At the r²SCAN+rVV10 level, amorphous In71Zn29 oxide (remark: a learned potential made the glass) shows an optical relative permittivity ε_opt of 4.56 and a static dielectric constant of 15.9.
According to r²SCAN+rVV10, glassy S32Sb40Se28 (remark: a learned potential made the glass) has an optical relative permittivity ε_opt of 9.01 and a static dielectric constant of 24.4.
At the r²SCAN+rVV10 level, a-ZrO2-La2O3-TiO2-SiO2 (molar ratio 60.9:14.9:13.8:10.3) (remark: a learned potential made the glass) shows an optical relative permittivity ε_opt of 4.36 and a static dielectric constant of 23.7.
At the r²SCAN+rVV10 level, glassy B0.33Si0.31Ca0.27Al0.09O1.52 (remark: a learned potential made the glass) shows an optical relative permittivity ε_opt of 2.48 and a static dielectric constant of 6.65.
At the r²SCAN+rVV10 level, glassy Sb33Se52Sn15 (remark: a learned potential made the glass) shows an optical relative permittivity ε_opt of 14.3 and a static dielectric constant of 44.7.
According to r²SCAN+rVV10, glassy Si0.79P0.15Al0.06O2.045 (remark: a learned potential made the glass; the cells have voids) has an optical relative permittivity ε_opt of 2.18 and a static dielectric constant of 3.98.
At the r²SCAN+rVV10 level, glassy Hf0.53Zr0.34Ti0.13O2 (remark: a learned potential made the glass) shows an optical relative permittivity ε_opt of 4.62 and a static dielectric constant of 21.9.
According to r²SCAN+rVV10, glassy Si0.72Ti0.16Al0.12O1.94 (remark: a learned potential made the glass) has an optical relative permittivity ε_opt of 2.48 and a static dielectric constant of 5.31.
According to r²SCAN+rVV10, glassy AlHfOxNy (Al:Hf = 54:46, O:N = 83:17) (remark: a learned potential made the glass) has an optical relative permittivity ε_opt of 3.97 and a static dielectric constant of 14.1.
According to r²SCAN+rVV10, glassy Al0.5Si0.3Y0.2O1.65 (remark: a learned potential made the glass) has an optical relative permittivity ε_opt of 2.79 and a static dielectric constant of 8.27.
At the r²SCAN+rVV10 level, glassy Si0.47Al0.25Zn0.16La0.12O1.655 (remark: a learned potential made the glass) shows an optical relative permittivity ε_opt of 2.73 and a static dielectric constant of 8.35.